Q: What does r2SCAN give for tetragonal Li2SrCu2N2 (space group No. 141)?
A: The formation energy is -0.45 eV/atom.

Task: estimate the r²SCANh result for tetragonal HoAu2 (space group No. 139).
Answer: formation energy -0.96 eV/atom

Task: estimate the r²SCAN+D3(BJ)-ATM+SOC result for Cd3Zn2Al (space group Cmmm).
Answer: formation energy 0.15 eV/atom

Task: estimate the RPA@r²SCAN result for Zr4C2TeSe (space group P-6m2).
Answer: formation energy -1.23 eV/atom

Task: estimate the r2SCAN result for monoclinic nickel titanium (space group No. 14) (spin polarisation off).
Answer: formation energy -0.37 eV/atom
In experiments on TiNi (phase not stated), the formation enthalpy is -16.05 kcal/mol (298 K).

Task: estimate the r2SCAN result for hexagonal KZn(CO3)F (space group No. 188).
Answer: formation energy -2.01 eV/atom

Task: estimate the r²SCAN+U+rVV10 result for HgVSbCl6 (space group P312).
Answer: formation energy -0.99 eV/atom

Task: estimate the PBEsol result for Pt16BiAs (space group C2/m).
Answer: formation energy 0.00 eV/atom

Task: estimate the r²SCAN+rVV10 result for orthorhombic NbWS4 (space group No. 51).
Answer: formation energy -1.05 eV/atom

Q: What does r2SCAN give for tetragonal V8O (space group No. 136)?
A: The formation energy is -0.55 eV/atom.

Task: estimate the HSE06 result for Zr2CoNiSi2 (space group R-3m).
Answer: formation energy -0.25 eV/atom

Task: estimate the PBE result for hexagonal erbium disilicide.
Answer: formation energy -0.49 eV/atom